DFT results

[r2SCAN with HSE06 band edges] 2H-silicon carbide, Si vacancy (V_{Si}), growth conditions most conducive to defect formation: E_f(q = +2, E_F = E_VBM) = 3.48 eV, E_f(q = +1, E_F = E_VBM) = 4.80 eV, E_f(q = 0, E_F = E_VBM) = 7.03 eV, E_f(q = -1, E_F = E_VBM) = 8.25 eV, E_f(q = -2, E_F = E_VBM) = 10.71 eV, E_f(q = -3, E_F = E_VBM) = 13.47 eV